Simulation summary

r²SCAN+U predicts that Au2NiF8 in P2_1/c, no. 14 has a conventional cell volume of 303.4 Å³ and a number of formula units Z of 2.
SCAN predicts that Bi3Mg2As in C2, no. 5 has a conventional cell volume (12 atoms) of 368.0 Å³ and a volume per atom of 30.67 Å³.
PBEsol predicts that CsIF in I4/mmm has a conventional cell volume of 397.4 Å³ and a number of formula units Z of 4.
GFN1-xTB (tight binding) predicts that Al5GaP6 in P31m has a conventional cell volume of 259.2 Å³ and a number of atoms in the cell of 12.
GFN1-xTB (tight binding) predicts that Ga2Al2P3As in R3m has a conventional cell volume (hexagonal axes) of 529.1 Å³ and a number of atoms in the cell of 24.
r²SCAN+U gives TiLiCl3 in P6_322, no. 182 a conventional cell volume of 212.5 Å³ and a number of formula units Z of 2.
HSEsol predicts that LuLaSe3 in Pnma, no. 62 has a conventional cell volume of 533.7 Å³, a number of formula units Z of 4 and a volume per atom of 26.69 Å³.
PBE+D3 predicts that cubic gallium(III) phosphide has a conventional cell volume of 167.5 Å³, a number of formula units Z of 4 and a volume per atom of 20.93 Å³.
PBEsol predicts that Zn5Pt5CdCa in P3m1, no. 156 has a conventional cell volume (12 atoms) of 205.9 Å³.
r²SCAN predicts that Cu6ZnSi in P-6m2, no. 187 has a conventional cell volume (8 atoms) of 93.78 Å³ and a volume per atom of 11.72 Å³.
PBEsol predicts that SnPt2U2 in P4/mbm, no. 127 has a conventional cell volume (Z = 2) of 211.9 Å³ and a volume per atom of 21.19 Å³.
PBEsol gives Nb5WC3N3 in P3m1 a conventional cell volume (12 atoms) of 129.7 Å³ and a volume per atom of 10.80 Å³.
r²SCAN+rVV10 predicts that CuYBaTe2S in Cmcm, no. 63 has a conventional cell volume of 661.9 Å³ and a number of atoms in the cell of 24.
PET-OMat-S (machine-learned potential) gives CaPbS2 in R-3m, no. 166 a conventional cell volume (hexagonal axes, Z = 3) of 304.5 Å³.
rev-vdW-DF2 gives elemental selenium in Pbam, no. 55 a conventional cell volume (4 atoms) of 96.13 Å³.
SevenNet-l3i5 (machine-learned potential) predicts that Ga2PBi in R3m, no. 160 has a conventional cell volume (hexagonal axes, 12 atoms) of 314.6 Å³.
r²SCAN predicts that Ag2Ge13O24 in Pm, no. 6 has a conventional cell volume (78 atoms) of 806.5 Å³.
r²SCAN+rVV10 predicts that uranium nitride bromide in P6_3/mmc, no. 194 has a conventional cell volume (6 atoms) of 121.1 Å³ and a volume per atom of 20.18 Å³.
PET-OMAD-S (machine-learned potential) predicts that Sn2RbAsBr2 in P-6m2, no. 187 has a conventional cell volume (Z = 1) of 186.2 Å³.
PET-OMat-S (machine-learned potential) predicts that Ba3CaSe4 in P4/mmm has a conventional cell volume of 280.1 Å³ and a number of formula units Z of 1.
rev-vdW-DF2 gives SiSn in P6_3mc, no. 186 a conventional cell volume of 112.7 Å³ and a number of formula units Z of 2.
r²SCAN gives Ni6TaGe in P4/mmm, no. 123 a conventional cell volume (Z = 1) of 92.45 Å³.
r²SCAN predicts that Mn4ZrAs2 in P4_2/mnm, no. 136 has a conventional cell volume (14 atoms) of 210.1 Å³.
r²SCAN+rVV10 predicts that In2PbP2 in P63/mmc has a conventional cell volume of 256.2 Å³, a number of formula units Z of 2 and a volume per atom of 25.62 Å³.
HSE06 predicts that Ru2CuAg2 in I4/mmm, no. 139 has a conventional cell volume of 148.3 Å³, a number of formula units Z of 2 and a volume per atom of 14.83 Å³.
PBE+D3(BJ) predicts that Pt3Te2 in I4/mmm, no. 139 has a conventional cell volume of 205.7 Å³ and a number of atoms in the cell of 10.
SevenNet-l3i5 (machine-learned potential) gives NbHfPb2O6 in R3m, no. 160 a conventional cell volume (hexagonal axes) of 428.6 Å³ and a number of atoms in the cell of 30.
r²SCAN gives MgY2Ge2 in P4/mbm, no. 127 a conventional cell volume (10 atoms) of 223.8 Å³.
LAK predicts that RhVGe in F-43m, no. 216 has a conventional cell volume of 197.8 Å³ and a number of atoms in the cell of 12.
PBEsol predicts that Mg3HgTe4 in Amm2, no. 38 has a conventional cell volume of 539.0 Å³, a number of formula units Z of 2 and a volume per atom of 33.68 Å³.
vdW-DF gives HfMoTe4 in P2 a conventional cell volume of 187.8 Å³ and a number of formula units Z of 1.
HSE06 predicts that Nb3ScO6 in P6_3/mcm, no. 193 has a conventional cell volume (20 atoms) of 234.8 Å³.